Q: What does r²SCAN give for Sc2MoN4 in P21212?
A: The magnetization M is 0.0 μB/atom.

Task: estimate the r²SCAN result for Mn$_5$Al$_6$ in Immm.
Answer: magnetization M 1.3 μB/atom

Q: What does r²SCAN give for Ni$_2$Be$_{11}$ in I$\bar{4}$3m?
A: The magnetization M is 0.0 μB/atom.

Task: estimate the r²SCAN+rVV10 result for Sc$_5$Os$_2$In$_4$ in Pbam.
Answer: magnetization M 0.0 μB/atom

Q: What does r²SCAN+D3(BJ) give for Ba4ZrTaRu2O12 in R-3m (+0.5% biaxial strain in the (0001) plane)?
A: The magnetization M is 0.1 μB/atom.

Q: What does r²SCAN give for Sc$_6$Ni$_2$In in Immm?
A: The magnetization M is 0.0 μB/atom.

Task: estimate the r²SCAN result for Sc3ZrSn in P21/m.
Answer: magnetization M 0.0 μB/atom

Task: estimate the BEEF-vdW result for Mn$_2$Fe$_2$Ni$_3$ in R3m (at 15 GPa).
Answer: magnetization M 0.5 μB/atom